compound & symmetry & case & method & result \\
\hline
BeCN$_{2}$ & I-42d & $\mathrm{Cu_{Be}}$ center & r²SCAN with HSE06 band edges & (0/+) thermodynamic transition level above the valence band edge 0.68 eV; (0/+) thermodynamic transition level below the conduction band edge 5.12 eV; (−/0) thermodynamic transition level above the valence band edge 2.28 eV; (−/0) thermodynamic transition level below the conduction band edge 3.52 eV \\
SrTe$_{3}$O$_{8}$ & P4$_{2}$/m & $\mathrm{Cl_{O}}$ center, site 8k at 0.19 0.59 0.19 & HSE & (−/+) thermodynamic transition level above the valence band edge 2.55 eV; (−/+) thermodynamic transition level below the conduction band edge 1.18 eV \\